At the r2SCAN level, Be2W3O8 (P63mc) shows a cell volume of 268.8 Å³, a number of atoms in the cell of 26 and a volume per atom of 10.34 Å³. According to r²SCAN+rVV10, tetragonal CdHg4Te4Se (I-4) has a cell volume of 669.8 Å³ and a number of formula units Z of 2. According to PBE, trigonal NbHf2CN2 (P3m1) has a cell volume (6 atoms) of 69.30 Å³. According to PET-OMat-S (machine-learned potential), Ga3AlO6 (Cm) has a cell volume (20 atoms) of 214.1 Å³. At the r2SCAN level, MgLi3 (Pm-3m) shows a cell volume of 81.24 Å³, a number of atoms in the cell of 4 and a volume per atom of 20.31 Å³. At the r2SCAN level, trigonal V2BiF9 (P321) shows a cell volume (Z = 1) of 167.2 Å³. At the WC level, Heusler SnMnNi2 (Fm-3m) shows a cell volume (Z = 4) of 214.0 Å³. At the PBE level, orthorhombic Hg2SeTe (Pmmm) shows a cell volume of 106.9 Å³, a number of formula units Z of 1 and a volume per atom of 26.72 Å³. At the r²SCAN+rVV10 level, Ra4PbTe5 (I4/mmm) shows a cell volume of 891.8 Å³ and a number of atoms in the cell of 20. At the optB88-vdW level, Ta2MoZn (P4/mmm) shows a cell volume of 65.97 Å³, a number of formula units Z of 1 and a volume per atom of 16.49 Å³. According to HSE06, tetragonal ordered Hg0.2Zn0.8S0.2Te0.8 (I-4) has a cell volume of 559.7 Å³ and a number of atoms in the cell of 20. At the MACE-MPA-0 (machine-learned potential) level, orthorhombic Al4Co6TiTa (Pmm2) shows a cell volume (12 atoms) of 148.6 Å³ and a volume per atom of 12.38 Å³. At the r²SCAN+rVV10 level, tetragonal ordered CdTe0.2S0.8 (I-4) shows a cell volume of 533.6 Å³ and a number of atoms in the cell of 20. According to r2SCAN, orthorhombic CoW2B (Cmcm) has a cell volume (Z = 4) of 191.2 Å³ and a volume per atom of 11.95 Å³. According to vdW-DF3-opt2, orthorhombic Ho2Ba3P4S16 (Pbcn) has a cell volume of 2424 Å³ and a number of formula units Z of 4. At the PBE level, PbBiO2Cl (Cmcm) shows a cell volume (Z = 4) of 408.7 Å³. According to r²SCAN+rVV10, triclinic Be2Hg16GdLiSe20 (P1) has a cell volume of 1097 Å³, a number of formula units Z of 1 and a volume per atom of 27.43 Å³. At the rSCAN level, tetragonal TaAlBa2O6 (P4/mmm) shows a cell volume (10 atoms) of 129.4 Å³ and a volume per atom of 12.94 Å³. According to PET-OMat-S (machine-learned potential), trigonal MoCrCN (P-3m1) has a cell volume (8 atoms) of 73.42 Å³. At the PET-OMat-S (machine-learned potential) level, orthorhombic Zn3BeS2Se2 (Amm2) shows a cell volume of 324.8 Å³, a number of formula units Z of 2 and a volume per atom of 20.30 Å³. At the LDA level, CaI2 (P-3m1) shows a cell volume (Z = 1) of 110.8 Å³. At the HSE06 level, tetragonal RbClF (I4/mmm) shows a cell volume of 308.6 Å³ and a number of atoms in the cell of 12. According to r²SCAN+rVV10, orthorhombic PdCa2Ba (Cmcm) has a cell volume (16 atoms) of 566.7 Å³. According to r2SCAN, monoclinic Ga6ZnAg2 (C2/m) has a cell volume (18 atoms) of 319.0 Å³.